First-principles data

| formula | symmetry | case | method | remark | result | observed |
|---|---|---|---|---|---|---|
| rhombohedral I2 K1 Tl1 | R-3m | - | HSEsol | - | calculated largest energy gap near the Fermi level 3.675 eV; calculated occupied-unoccupied gap 3.675 eV | - |
| monoclinic Mn2 O7 Ta2 | C2/m | vanadium-for-tantalum substitution, site fraction 1/6 | HSE06 | not the ground state | calculated largest energy gap near the Fermi level 2.944 eV; calculated occupied-unoccupied gap 2.944 eV; net spin magnetisation per cell 30 μB; maximum local spin moment 4.389 μB | - |
| rhombohedral F6 Ga1 Li1 Rb2 | R-3m | aluminum-for-gallium substitution (site 2 of 2), site fraction 1/4 | HSE06 | - | calculated largest energy gap near the Fermi level 8.708 eV; calculated occupied-unoccupied gap 8.708 eV | - |
| K2CaHfSe4 | P2/m | Sb substituting for Ca, 1 in 4 | HSE06 | - | calculated largest energy gap near the Fermi level 1.755 eV; calculated occupied-unoccupied gap 0.000 eV | - |
| La2Zr2O7 | Fd-3m | Au substituting for Zr, 1 in 8 | DD-r2SCANH | doubtful | calculated largest energy gap near the Fermi level 2.525 eV | - |
| cubic Ca2 H1 N1 | Fd-3m | neutral calcium monovacancy, 32-atom host supercell | PBEsol0 | doubtful | calculated largest energy gap near the Fermi level 1.302 eV | - |
| Ca4Hf4O11 | Pm | - | PBEsol | - | calculated largest energy gap near the Fermi level 2.647 eV; calculated occupied-unoccupied gap 0.551 eV | - |
| orthorhombic B4 Ga1 P5 | Imm2 | neutral fluorine in an interstitial position, 30-atom host supercell | r2SCAN+D3(BJ) | - | calculated largest energy gap near the Fermi level 0.296 eV; calculated occupied-unoccupied gap 0.000 eV | - |
| triclinic In1 P1 S3 Se1 | P1 | chlorine-for-sulfur substitution (site 2 of 3), site fraction 1/18 | HSE06 | - | calculated largest energy gap near the Fermi level 1.474 eV; calculated occupied-unoccupied gap 1.474 eV; net spin magnetisation per cell 1 μB; maximum local spin moment 0.250 μB | - |
| hexagonal perovskite BaNiO3 | - | bromine-for-oxygen substitution, 8.33% Br doping | PBEsol+U | - | calculated largest energy gap near the Fermi level 0.952 eV; calculated occupied-unoccupied gap 0.952 eV | - |
| monoclinic As2 Ga2 In1 Sb1 | Cm | neutral indium monovacancy, 36-atom host supercell | HSE06 | - | calculated largest energy gap near the Fermi level 0.558 eV; calculated occupied-unoccupied gap 0.000 eV | - |
| rhombohedral Sb2 Se2 Te1 | R3m | germanium-for-tellurium substitution, site fraction 1/7 | HSE06+D3(BJ) | - | calculated largest energy gap near the Fermi level 0.264 eV; calculated occupied-unoccupied gap 0.141 eV | - |
| Ga2Al4AsSb5 | C2 | neutral Al vacancy (next to 4 Sb), 36-atom cell | r2SCAN+D3(BJ)-ATM | - | calculated largest energy gap near the Fermi level 0.606 eV; calculated occupied-unoccupied gap 0.000 eV | - |
| orthorhombic Al4 N1 P3 | Amm2 | gallium-for-aluminum substitution (next to 4 P), site fraction 1/24 | HSE06 | - | calculated largest energy gap near the Fermi level 0.375 eV; calculated occupied-unoccupied gap 0.375 eV | - |
| shcherbinaite (V2O5) | - | phosphorus-for-oxygen substitution (2-fold site), 5% P doping | DD-PBE0 | - | calculated largest energy gap near the Fermi level 0.866 eV; calculated occupied-unoccupied gap 0.000 eV; net spin magnetisation per cell 3 μB; maximum local spin moment 0.714 μB | undoped V2O5 (Pmmn): band gap 2.1 eV |
| cubic Hf1 Mg4 O8 Sn1 | F-43m | antimony-for-tin substitution, site fraction 1/4 | HSE06 | - | calculated largest energy gap near the Fermi level 2.768 eV; calculated occupied-unoccupied gap 0.822 eV; net spin magnetisation per cell 1 μB; maximum local spin moment 0.262 μB | - |